AcNiSn (P21/c)
functional: DFT (r2SCAN)
magnetic moment: 0.00 μB per formula unit

VOCl2 (C2/m, no. 12)
functional: r2SCAN+rVV10
remark: another spin order may be lower
net moment: 1.0 μB/formula unit

NaLaSn (P6_3/mmc, no. 194)
functional: DFT (r2SCAN)
magnetic moment per formula unit: 0.00 μB

LiCuMg2Te3 (Cmcm, no. 63)
functional: DFT (r2SCAN)
total spin moment per formula unit: 0.00 μB